First-principles data

| Formula | Space group | Functional | Remark | Result |
|---|---|---|---|---|
| Sn<sub>3</sub>SiO<sub>8</sub> | Cmmm | LDA | - | cell volume 262.8 Å³; number of formula units Z 2; volume per atom 10.95 Å³ |
| HfSiC2 | P63mc | PW91 | - | cell volume 106.9 Å³; number of atoms in the cell 8 |
| ordered CdSn<sub>0.5</sub>Ge<sub>0.375</sub>Si<sub>0.125</sub>P<sub>2</sub> | I-4 | r2SCANh | - | cell volume 1514 Å³; number of atoms in the cell 64; volume per atom 23.65 Å³ |
| Na<sub>3</sub>Cl<sub>2</sub>Br | P-6m2 | SevenNet-0 (machine-learned potential) | - | cell volume 148.6 Å³; number of formula units Z 1 |
| CuYGe | P6<sub>3</sub>mc | r2SCAN | doubtful | cell volume (6 atoms) 114.7 Å³; volume per atom 19.12 Å³ |
| Ti<sub>2</sub>MoGe<sub>2</sub> | P4/mbm | r2SCAN | - | cell volume 155.6 Å³; number of atoms in the cell 10; volume per atom 15.56 Å³ |
| Ba<sub>2</sub>InTe<sub>4</sub> | P2<sub>1</sub>/m | r2SCAN | - | cell volume 543.8 Å³; number of atoms in the cell 14; volume per atom 38.84 Å³ |
| CsRbMgI4 | No. 107 | WC | - | cell volume 614.4 Å³; number of atoms in the cell 14 |
| Na<sub>8</sub>Li(CN<sub>2</sub>)<sub>3</sub>(N<sub>3</sub>)<sub>3</sub> | R3m | r2SCAN | - | cell volume (hexagonal axes, Z = 3) 1101 Å³ |
| CsCl-type ScRu | - | revTPSS | - | cell volume 32.26 Å³; number of formula units Z 1 |
| BaCuIn<sub>5</sub> | P4/mmm | PBEsol | - | cell volume (7 atoms) 177.9 Å³; volume per atom 25.41 Å³ |
| ScInN2 | P4/mmm | PBEsol | - | cell volume 47.51 Å³; number of formula units Z 1 |
| K<sub>2</sub>Li<sub>4</sub>BiAs | Pmm2 | optB88-vdW | - | cell volume (8 atoms) 212.4 Å³ |
| MgPd<sub>2</sub>Cu | I4/mmm | r2SCAN | - | cell volume (16 atoms) 227.0 Å³ |
| β-WSi<sub>2</sub> | - | MS0 | - | cell volume (Z = 3) 119.7 Å³; volume per atom 13.30 Å³ |
| BaMn<sub>2</sub>O<sub>4</sub> | I4<sub>1</sub>/a | r2SCAN | - | cell volume 385.6 Å³; number of atoms in the cell 28; volume per atom 13.77 Å³ |